Calculated properties

Within DFT (PBEsol), Ga₃SbN₄ [P4̄3m, #215] is found to have a conventional cell volume (8 atoms) of 104.3 Å³.
ZrMn₂Ge₂ [I4/mmm, #139] was studied in r2SCAN meta-GGA, where its volume of the conventional unit cell equals 156.5 Å³ and its number of atoms in the cell equals 10.
Within DFT (PBE), rhombohedral Sb [R-3m] is found to have a unit cell volume (hexagonal axes, 6 atoms) of 190.7 Å³ and a volume per atom of 31.78 Å³.
Fe12CoNi3 [Pm-3m] was studied in DFT (PBEsol), where its volume of the unit cell (16 atoms) equals 177.2 Å³.